First-principles data

Crystal  Symmetry  Functional  Remark  ΔH_mix from the I41/amd end members Sn and Ge [meV/atom]
ordered Sn0.375Ge0.625  I-42m, No. 121  vdW-DF3-opt2  doubtful: the cell and its end members may not have kept one structure  29.01